formula, space group, method, result
orthorhombic HgRaTeS, "Cmc2_1, orthorhombic", "r2SCAN with independent particles and vdW-DF-cx's gap, at long wavelengths", independent-particle birefringence Δn in the long-wavelength limit 0.315; index of refraction n(λ → ∞) at the independent-particle level 3.02
tetragonal Cd5Te4Cl2, "P-4m2, tetragonal", "r2SCAN+rVV10, averaged at 300 K", average hole effective mass 0.69 m₀